Simulation summary

K<sub>3</sub>Au<sub>3</sub>Sb<sub>2</sub> (potassium gold antimonide) (R-3m), point defect V<sub>Sb</sub>, in the growth that favours it most by r2SCAN+rVV10 with HSE06 band edges -> ΔE<sub>f</sub>(q = +2) with the Fermi energy at the VBM 0.50 eV, ΔE<sub>f</sub>(q = +1) with the Fermi energy at the VBM 0.18 eV, ΔE<sub>f</sub>(q = 0) with the Fermi energy at the VBM 1.57 eV, ΔE<sub>f</sub>(q = -1) with the Fermi energy at the VBM 3.09 eV
Sc<sub>3</sub>Ge<sub>2</sub> (scandium germanide) (P4/mbm) by r²SCAN -> resistivity ρ<sub>a</sub> at T = 300 K 50 micro-ohm cm, ρ<sub>c</sub>(300 K) 150 micro-ohm cm
Ni<sub>6</sub>BAs<sub>2</sub> (P-62m) by r²SCAN (remark: metallic, and in good metals electrons carry most of the heat) -> K/G 2.68, longitudinal acoustic velocity 5.87 km/s, S-wave velocity V<sub>S</sub> 2.93 km/s, v<sub>m</sub> 3.29 km/s, T<sub>Debye</sub> 442 K, amorphous limit of the lattice thermal conductivity 1.3 W/(m·K)
Sr<sub>3</sub>Cu<sub>4</sub>Ge<sub>4</sub> (strontium copper germanide) (Immm) by r²SCAN -> unscreened free-electron (Drude) plasma energy 3.93 eV, minimum unscreened ħω_p over polarizations 3.29 eV, energy of the lowest plasmon mode 13.24 eV, LSPR quality factor −ε′/ε″ (λ = 633 nm) 0.18, solar absorptance at zero transmittance 47 %, light transmittance τ<sub>v</sub> of a 10 nm layer 45 %
Ca<sub>3</sub>WO<sub>6</sub> (calcium tungsten oxide) (R-3), (11-20) surface plane, top layer half a layer of O, then 2 Ca, 2 O and Ca, from the bulk band edges by HSE -> surface EA 0.9 eV
Fr<sub>2</sub>AuAsCl<sub>6</sub> (Fm-3m) by r2SCAN+rVV10 -> electric field gradient V<sub>zz</sub> at Fr 0.00 ×10²¹ V/m², electric field gradient V<sub>zz</sub> at As 0.00 ×10²¹ V/m², electric field gradient V<sub>zz</sub> at Au 0.00 ×10²¹ V/m², electric field gradient V<sub>zz</sub> at Cl 19.3 ×10²¹ V/m², Cl quadrupolar asymmetry parameter η<sub>Q</sub> 0.00, magnitude of C<sub>Q</sub>(Cl) 38.2 MHz
ZnSb2O6 (P42/mnm), N on O's site, site 4f at 0.31 0.31 0 by r2SCAN with HSE06 band edges -> unpaired electron number in the q = 0 state 1, unpaired electron number in the q = -1 state 0.00
Pt-Cu compound Pt<sub>5</sub>Cu<sub>6</sub> (P1) by r²SCAN -> maximum ρλ over the transport axes 19.2 ×10⁻¹⁶ Ω m²
CsK<sub>3</sub>Bi<sub>2</sub>O<sub>5</sub> (cesium potassium bismuth oxide) (Cm) by HSE -> calculated minimum direct energy gap 4.21 eV, calculated band gap in the presence of spin-orbit coupling 3.80 eV, calculated minimum vertical band gap in the presence of SOC 4.08 eV
V-Rh-Al compound VRh<sub>2</sub>Al<sub>3</sub> (P4/mmm) by r²SCAN -> volume 14 Å³/atom
Th6Mn23-type Y6Fe23 (Fm-3m) by r²SCAN -> bulk modulus B 117 GPa
Rb<sub>2</sub>LiFeF<sub>6</sub> (rubidium lithium iron fluoride) (Fm-3m) by r2SCAN+U -> K/G 2.21, longitudinal acoustic velocity 4.37 km/s, S-wave velocity V<sub>S</sub> 2.32 km/s, v<sub>m</sub> 2.59 km/s, T<sub>Debye</sub> 322 K, amorphous limit of the lattice thermal conductivity 0.87 W/(m·K)
nitratine (NaNO<sub>3</sub>) (R-3c) by r²SCAN -> effective mass of electrons 2.60 mₑ
RbAgCeBr<sub>6</sub> (rubidium silver cerium bromide) (P-31c) by HSE -> calculated band-gap energy 1.9 eV
Sc<sub>3</sub>GaO<sub>6</sub> (scandium gallium oxide) (Cmc2<sub>1</sub>) by r²SCAN -> Fröhlich electron-phonon coupling parameter for holes 2.93, binding energy of the hole polaron 238 meV, hole-polaron mass m<sub>pol</sub> 3.2 mₑ, average longitudinal optical (LO) phonon energy 78 meV
Bi<sub>6</sub>GeTe<sub>10</sub> (R-3m), hole-type charge carriers by HSE06+SOC -> S at carrier concentration 1e+18 cm⁻³ and T = 600 K 13 μV/K, S at carrier concentration 1e+19 cm⁻³ and T = 600 K 104 μV/K, S at carrier concentration 1e+20 cm⁻³ and T = 600 K 170 μV/K